formula  space group  system  functional  remark  result  measured
germanium disulfide  P4<sub>2</sub>/nmc, #137  germanium-site vacancy, at the allowed chemical potentials that minimize its formation energy  r2SCAN+rVV10 with HSE06 band edges  -  E<sub>f</sub>(q = +2, E<sub>F</sub> = E<sub>VBM</sub>) 1.85 eV; E<sub>f</sub>(q = +1, E<sub>F</sub> = E<sub>VBM</sub>) 1.65 eV; E<sub>f</sub>(q = 0, E<sub>F</sub> = E<sub>VBM</sub>) 2.05 eV; E<sub>f</sub>(q = -1, E<sub>F</sub> = E<sub>VBM</sub>) 3.45 eV; E<sub>f</sub>(q = -2, E<sub>F</sub> = E<sub>VBM</sub>) 5.01 eV; E<sub>f</sub>(q = -3, E<sub>F</sub> = E<sub>VBM</sub>) 7.80 eV  -
La<sub>2</sub>PdO<sub>4</sub>  P4/ncc, #130  at 600 kelvin  DFT-r2SCAN  -  median phonon mean free path for heat conduction 32 nm; v<sub>median</sub> of heat-carrying phonons 2.4 km/s; median lifetime of the phonons responsible for heat conduction 13 ps  -
MgMnGa<sub>2</sub>O<sub>6</sub>  R3, #146  (10-17) surface plane, O termination above Ga (out of MgGa), O and GaO, from the bulk band edges  r2SCAN+U  -  surface electron affinity (EA) 5.10 eV  -
Li4As2O7  P-1  -  DFT-r2SCAN  -  square root of the a-axis mean-square displacement of Li at 298 K 0.109 angstrom; b-axis RMS displacement of Li at 298 K 0.121 angstrom; Li c-axis RMS displacement at 298 K 0.116 angstrom; square root of the a-axis mean-square displacement of As at 298 K 0.081 angstrom; b-axis RMS displacement of As at 298 K 0.080 angstrom; As c-axis RMS displacement at 298 K 0.081 angstrom  -
Ba6TeSe4  Cmcm  -  DFT-HSE06  -  calculated VBM–CBM gap 0.00 eV  -
MnPSe4  C2/m  -  r2SCAN+rVV10  -  rms vibrational amplitude of manganese along a single axis at T = 0 K 0.041 angstrom; rms vibrational amplitude of phosphorus along a single axis at T = 0 K 0.051 angstrom; rms vibrational amplitude of selenium along a single axis at T = 0 K 0.042 angstrom  -
tellurium  P3<sub>1</sub>21, #152  -  DFT-r2SCAN  -  E<sub>f</sub> 0.00 eV/atom  Te (amorphous): formation enthalpy = 2.7 kcal/mol (298 K)
KBBF  R32, #155  p-type conduction  HSE06+SOC  -  peak τ-scaled power factor σS²/τ at 300 K 16 ×10¹⁰ W/(m K² s); peak τ-scaled power factor σS²/τ at 600 K 25 ×10¹⁰ W/(m K² s); peak τ-scaled power factor σS²/τ at 900 K 29 ×10¹⁰ W/(m K² s)  -
AgCuAl<sub>2</sub>Te<sub>4</sub>  I-42m, #121  cobalt replacing copper  r2SCAN+rVV10 with HSE06 band edges  further charges may be stable  charge-state transition level (+1/0) referenced to the VBM 0.53 eV; charge-state transition level (+1/0) under the CBM 0.96 eV  -
BaPdAl<sub>2</sub>O<sub>5</sub>  Cmcm, #63  -  DFT-HSE06  -  calculated direct band gap 4.11 eV; crystal density 4.86 g/cm^3  -
HfAu2Zn3  P6/mmm  -  DFT-r2SCAN  -  mean Bader basin volume V<sub>Bader</sub> of Hf 16.5 Å3; mean Bader basin volume V<sub>Bader</sub> of Au 20.7 Å3; mean Bader basin volume V<sub>Bader</sub> of Zn 14.0 Å3  -
CaYGa<sub>6</sub>  Pmm2, #25  -  DFT-r2SCAN  -  maximum ρλ over the transport axes 31.2 ×10⁻¹⁶ Ω m²  -
NbWMo3  C2/m  -  DFT-r2SCAN  -  mean Bader basin volume V<sub>Bader</sub> of Nb 14.7 Å3; mean Bader basin volume V<sub>Bader</sub> of W 17.4 Å3; mean Bader basin volume V<sub>Bader</sub> of Mo 16.1 Å3  -
Cu<sub>4</sub>Si<sub>2</sub>S<sub>4</sub>TeSe  Cm, #8  -  PBEsol+D3  -  V/N 18.7 Å^3/atom  -
C<sub>2</sub>H<sub>5</sub>N<sub>9</sub>O  P2<sub>1</sub>/c, #14  -  r2SCAN+rVV10  -  carbon 2p occupation number per atom 1.9; occupied C 2p band center relative to the valence band maximum -6.39 eV; hydrogen 1s occupation number per atom 0.4; occupied H 1s band center relative to the valence band maximum -8.15 eV; oxygen 2p occupation number per atom 5.0; occupied O 2p band center relative to the valence band maximum -3.91 eV  -
GaAl<sub>3</sub>Sb<sub>3</sub>As  Pmm2, #25  -  BEEF-vdW  -  lowest optical phonon frequency at Γ (imaginary shown as negative) 59.26 cm-1  -
zirconium trisulfide  P2<sub>1</sub>/m, #11  -  DFT-r2SCAN  -  electronic part of the relative permittivity at the r²SCAN level 6.98  -
ZnBeSi2N4  I-4  N vacancy  r2SCAN with HSE06 band edges  further charges may be stable  charge-state transition level (+3/+1) referenced to the VBM 0.67 eV; charge-state transition level (+3/+1) under the CBM 4.12 eV; charge-state transition level (+1/0) referenced to the VBM 3.75 eV; charge-state transition level (+1/0) under the CBM 1.04 eV; charge-state transition level (0/-1) referenced to the VBM 4.49 eV; charge-state transition level (0/-1) under the CBM 0.29 eV  -
Rh<sub>2</sub>Zn<sub>3</sub>Sn<sub>2</sub>  P6<sub>3</sub>/mmc, #194  (10-12) surface plane  DFT-r2SCAN  -  γ<sub>surf</sub> 1.18 J/m2  -
Sr<sub>2</sub>LaBiO<sub>6</sub>  C2/m, #12  -  DFT-r2SCAN  -  electric field gradient V<sub>zz</sub> at Sr -5.53 ×10²¹ V/m²; η<sub>Q</sub>(Sr) 0.72; Sr NQCC (absolute value) 40.8 MHz; Sr NQR frequency ν<sub>NQR</sub> (highest line) 6.50 MHz; electric field gradient V<sub>zz</sub> at La -7.65 ×10²¹ V/m²; η<sub>Q</sub>(La) 0.16  -
Ge<sub>0.875</sub>Pb<sub>0.125</sub>Se  Pnma, #62  chemically disordered alloy  DFT-HSE06  -  energy of the lowest conduction band near the k-point (0, 0.38, 0) above the valence-band top 1.49 eV; energy of the lowest conduction band near the k-point (0, 0.31, 0.23) above the valence-band top 1.58 eV; energy gap to the conduction band edge at the zone-boundary point k = (0, 0.5, 0) 1.72 eV  -
Y<sub>4</sub>Se<sub>7</sub>  P-42m, #111  -  r2SCAN+rVV10  -  bulk modulus 78 GPa  -
NiRuIr3  P21/m  -  DFT-r2SCAN  -  N(E<sub>F</sub>) 1.19 per eV per atom  -
SrLaMnO<sub>4</sub>  Cmcm, #63  -  r2SCAN+U  -  bulk modulus 146 GPa  -